First-principles data

rhombohedral MnFeBr$_{4}$ (space group R-3m, #166), Se-for-Br substitution (next to 3 Mn), 1 in 16 / DFT (r2SCAN) (remark: doubtful: the cells may be in different spin or electronic states, so their differences needn't come from the stated change) / density of states within about 0.4 eV of the Fermi level 0.389 states/eV per atom
tetragonal AuAl (space group P4/nmm, #129) / HSEsol / density of states within about 0.4 eV of the Fermi level 0.245 states/eV per atom
monoclinic Fe$_{3}$Ni$_{4}$Al (space group C2/m, #12), Cu-for-Al substitution, 1 in 4 / DFT (r2SCAN) / density of states within about 0.4 eV of the Fermi level 0.587 states/eV per atom / spin polarisation near the Fermi level -48.14 % / net spin moment of the cell 44.4 μB / largest spin moment on one atom 3.023 μB
K3ZrNb2O9 (space group P-3m1), Ta substituting for Nb, 1 in 6 / DFT (r2SCAN) / density of states within about 0.4 eV of the Fermi level 0.390 states/eV per atom
tetragonal YCu$_{2}$P$_{2}$Te$_{2}$O$_{4}$ (space group I4/mmm, #139) / r2SCAN+D3(BJ) / density of states within about 0.4 eV of the Fermi level 0.233 states/eV per atom
tetragonal MnIrCoAl (space group P4$_{2}$22, #93) / DFT (PBEsol) / density of states within about 0.4 eV of the Fermi level 0.599 states/eV per atom / spin polarisation near the Fermi level 70.73 % / shear modulus (Hill average) 99.30 GPa / Young's modulus (Hill average) 260.0 GPa / highest zone-centre vibration of the computed cell 384.4 cm⁻¹ / largest spin moment on one atom 3.090 μB
orthorhombic TiCr$_{2}$NbO$_{8}$ (space group C222, #21) / r2SCAN+SOC / density of states within about 0.4 eV of the Fermi level 0.184 states/eV per atom / largest spin moment on one atom 2.483 μB / largest orbital moment on one atom, in size 0.033 μB
trigonal V$_{3}$MoSe$_{2}$Te$_{6}$ (space group P3m1, #156), on the lattice of W3MoSe2Te6 / rVV10 / density of states within about 0.4 eV of the Fermi level 0.566 states/eV per atom / spin polarisation near the Fermi level -2.08 % / largest spin moment on one atom 1.073 μB
hexagonal CaLa$_{2}$Ag$_{6}$ (space group P6/mmm, #191) / r2SCAN+D4+SOC / density of states within about 0.4 eV of the Fermi level 0.648 states/eV per atom
monoclinic Ta$_{3}$SiGe$_{5}$ (space group C2, #5) / DFT (PBEsol) / density of states within about 0.4 eV of the Fermi level 0.317 states/eV per atom / shear modulus (Hill average) 122.1 GPa / Young's modulus (Hill average) 295.9 GPa / highest zone-centre vibration of the computed cell 355.4 cm⁻¹ / energy of mixing from TaSi2 and TaGe2 in the P6422 structure 10.56 meV/atom / Poisson's ratio (Hill average) 0.211
tetragonal BaPt$_{2}$P$_{2}$ (space group I4/mmm, #139), neutral P-on-Pt antisite defect, 25-atom cell / r2SCAN+SOC / density of states within about 0.4 eV of the Fermi level 0.323 states/eV per atom
W2VSnS8 (space group Imm2), -1.5% biaxial strain in the (010) plane / HSE06+D3(BJ) (remark: doubtful: the cells may be in different spin or electronic states, so their differences needn't come from the stated change) / density of states within about 0.4 eV of the Fermi level 0.150 states/eV per atom / spin polarisation near the Fermi level 30.21 % / largest spin moment on one atom 1.355 μB
Fe4InGa (space group P-3m1), 2 + 2 superlattice / TASK / density of states within about 0.4 eV of the Fermi level 0.338 states/eV per atom / spin polarisation near the Fermi level -13.88 % / largest spin moment on one atom 2.713 μB
Ru2CoNi (space group Pmmm) / DFT (r2SCAN) / density of states within about 0.4 eV of the Fermi level 1.165 states/eV per atom / spin polarisation near the Fermi level -4.78 % / largest spin moment on one atom 1.658 μB
CaLaFe2O6 (space group R32) / DFT (r2SCAN) / density of states within about 0.4 eV of the Fermi level 0.224 states/eV per atom / spin polarisation near the Fermi level -2.09 % / largest spin moment on one atom 3.607 μB
orthorhombic Ti$_{2}$TaAl$_{9}$ (space group Fmmm, #69) / hybrid DFT (HSE06) / density of states within about 0.4 eV of the Fermi level 0.267 states/eV per atom
Ni2GeS4 (space group Fd-3m), -3% biaxial strain in the (001) plane / DFT (r2SCAN) / density of states within about 0.4 eV of the Fermi level 0.662 states/eV per atom / mean in-plane stress, positive in tension -0.447 GPa
TlAuSe (space group C2/m), Cl substituting for Se, 1 in 12 / hybrid DFT (HSE06) (remark: doubtful: the average over energy may be far from the value at the Fermi level itself, and can even change the other way) / density of states within about 0.4 eV of the Fermi level 0.100 states/eV per atom
Ni2AlO4 (space group I41/amd), Si substituting for Al, 1 in 4 / hybrid DFT (HSE06) (remark: doubtful: the run may have ended in a false, metastable or unconverged electronic or spin state) / density of states within about 0.4 eV of the Fermi level 0.186 states/eV per atom / largest spin moment on one atom 1.566 μB
Ru4Ni3PdP4 (space group P-43m) / BEEF-vdW (remark: doubtful) / density of states within about 0.4 eV of the Fermi level 0.564 states/eV per atom
tetragonal RuMn (space group P4/mmm, #123) / DFT (PBEsol) / density of states within about 0.4 eV of the Fermi level 1.143 states/eV per atom / shear modulus (Hill average) 163.4 GPa / Young's modulus (Hill average) 406.2 GPa / largest spin moment on one atom 1.634 μB / Poisson's ratio (Hill average) 0.243 / longitudinal speed of sound in a polycrystal 6.737 km/s
orthorhombic TaCoSe$_{5}$ (space group Cmcm, #63), +1.5% uniaxial strain along [100] / rev-vdW-DF2 / density of states within about 0.4 eV of the Fermi level 0.700 states/eV per atom
tetragonal La$_{3}$Zn$_{2}$Ga (space group P4/mmm, #123) / DFT (PBEsol) / density of states within about 0.4 eV of the Fermi level 0.899 states/eV per atom
rhombohedral Sc$_{3}$MoHf$_{3}$N$_{8}$ (space group R-3m, #166) / DFT (r2SCAN) / density of states within about 0.4 eV of the Fermi level 0.327 states/eV per atom
rhombohedral HfTa$_{4}$VC$_{4}$ (space group R-3m, #166) / DFT (PBEsol) / density of states within about 0.4 eV of the Fermi level 0.333 states/eV per atom
orthorhombic MoWIrPt$_{5}$ (space group Amm2, #38), 1 + 1 superlattice / DFT (r2SCAN) / density of states within about 0.4 eV of the Fermi level 0.742 states/eV per atom
Co8RhPt (space group P4/m) / WC / density of states within about 0.4 eV of the Fermi level 1.243 states/eV per atom / spin polarisation near the Fermi level -52.92 % / largest spin moment on one atom 1.774 μB
LaCo4Al (space group P-6m2) / HISS (remark: doubtful: the cell isn't fully relaxed) / density of states within about 0.4 eV of the Fermi level 0.402 states/eV per atom / spin polarisation near the Fermi level -15.37 % / largest spin moment on one atom 2.369 μB
HfTa2Nb2C5 (space group R-3m), W substituting for Ta, 1 in 8 / r2SCAN+D3(BJ) / density of states within about 0.4 eV of the Fermi level 0.275 states/eV per atom
rhombohedral SrInB$_{2}$O$_{6}$ (space group R-3, #148), Si-for-B substitution, 1 in 8 / v2-sregTM / density of states within about 0.4 eV of the Fermi level 0.441 states/eV per atom
TiMoTaC3 (space group C2) / WC / density of states within about 0.4 eV of the Fermi level 0.398 states/eV per atom
orthorhombic TiV$_{2}$NbO$_{8}$ (space group C222, #21) / DFT (PBEsol) / density of states within about 0.4 eV of the Fermi level 0.516 states/eV per atom / spin polarisation near the Fermi level 88.50 % / largest spin moment on one atom 1.325 μB